Task: estimate the r2SCAN result for wurtzite MnSe.
Answer: net magnetic moment μ 0.00 Bohr magnetons per atom

Task: estimate the r2SCAN result for Ba$_{2}$Pt$_{3}$Sn$_{5}$ [Ibam].
Answer: volume per atom 25.4 Å3/atom

Q: What does r2SCAN+rVV10 give for CrNbRuSe$_{6}$ [P$\bar{1}$]?
A: The volume per atom is 21.3 Å3/atom.

Task: estimate the r2SCAN result for O$_{6}$TaTlW [Ima2].
Answer: avg. Bader charge (Tl) 0.87 e, avg. Bader charge (Ta) 3.06 e, avg. Bader charge (W) 3.15 e and avg. Bader charge (O) -1.18 e

Q: What does r2SCAN+rVV10 give for GeSe$_{2}$Sr [C2/c]?
A: The C$_{11}$ is 58.9 GPa, the C$_{12}$ is 39.2 GPa, the C$_{13}$ is 10.6 GPa, the C$_{22}$ is 49.8 GPa, the C$_{23}$ is 6.0 GPa and the C$_{33}$ is 106 GPa.

Task: estimate the r2SCAN + SOC result for As$_{2}$BaPdTi [I$\bar{4}$m2].
Answer: VB spin splitting 0.00 meV, coefficient α of the SOC-induced valence-band spin splitting 0.09 eV Å and conduction-electron spin splitting 21 meV

Task: estimate the r2SCAN + SOC result for electron carriers in AuGeLa [P6$_{3}$mc] (remark: The undoped crystal's own electrons and holes change the coefficient by 10 μV/K or more up to 10²¹ per cm³ at 300 K, up to 10²¹ at 600 K and up to 10²¹ at 900 K, and the second set's often at heavier doping and lower temperature too. Those values hang on the overlap, and on giving electrons and holes the same relaxation time. r2SCAN can close a real gap).
Answer: absolute Seebeck coefficient S(T = 600 K) at doping level N = 1e+19 cm⁻³ -9 μV/K, absolute Seebeck coefficient S(T = 600 K) at doping level N = 1e+20 cm⁻³ -12 μV/K and absolute Seebeck coefficient S(T = 600 K) at doping level N = 1e+21 cm⁻³ -30 μV/K

Task: estimate the HSE06 result for AcCsF$_{6}$H$_{2}$ [C2/c].
Answer: calculated E$_{g}$^dir 8.74 eV, calculated SOC-corrected band gap 8.66 eV and calculated minimum vertical band gap in the presence of SOC 8.66 eV

Task: estimate the HSE06 result for BaCr$_{2}$O$_{4}$ [Pmmn].
Answer: calculated band gap 3.81 eV

Task: estimate the r2SCAN result for Al$_{3}$CoHf$_{3}$Pd$_{2}$ [P$\bar{6}$2m].
Answer: average interband contribution to Im(ε) in the 800–2500 nm range 27

Q: What does r2SCAN give for 6H-MnO$_{3}$Sr [P6$_{3}$/mmc]?
A: The Θ$_{CW}$ is -403 K.

Task: estimate the r2SCAN+rVV10 result for BiCaClO$_{2}$ [P2$_{1}$/m].
Answer: volume per atom 19.4 Å3/atom